Simulation summary

1. Y$_{3}$In$_{3}$ZrSe$_{8}$ [#166], p-type carriers: r2SCAN with spin–orbit coupling (remark: The undoped crystal's own electrons and holes change the coefficient by 10 μV/K or more up to 10¹⁸ per cm³ at 300 K, up to 10¹⁹ at 600 K and up to 10¹⁹ at 900 K, and the second set's often at heavier doping and lower temperature too. Those values hang on the gap, and on giving electrons and holes the same relaxation time. r2SCAN usually makes a gap too narrow. HSE06 gives these bands a gap of 0.48 eV) Seebeck coefficient at 900 K (doping 1e+18 per cm³) 104 μV/K, Seebeck coefficient at 900 K (doping 1e+19 per cm³) 137 μV/K, Seebeck coefficient at 900 K (doping 1e+20 per cm³) 111 μV/K